Computed values

We ran r2SCAN on Y6Ir2O (P21/c) and found that its bulk modulus B0 is 76 GPa.